Crystal, Symmetry, Theory, Result
Zr2I3Cl, Pmn21, r²SCAN+rVV10, DOS effective mass of electrons m_de 4.80 m_0; minimum directional electron effective mass 0.44 m_0; splitting between the lowest and next conduction bands at the conduction band minimum 0.01 eV; hole density-of-states effective mass 1.50 m_0; lowest hole effective mass in any crystal direction 0.93 m_0; maximum eigenvalue of the hole effective-mass tensor 1.22 m_0
NbNBr2, Imm2, r²SCAN+rVV10, DOS effective mass of electrons m_de 3.51 m_0; minimum directional electron effective mass 0.43 m_0; electron effective mass in the heaviest direction 10.35 m_0; splitting between the lowest and next conduction bands at the conduction band minimum 2.89 eV; hole density-of-states effective mass 2.34 m_0; lowest hole effective mass in any crystal direction 0.18 m_0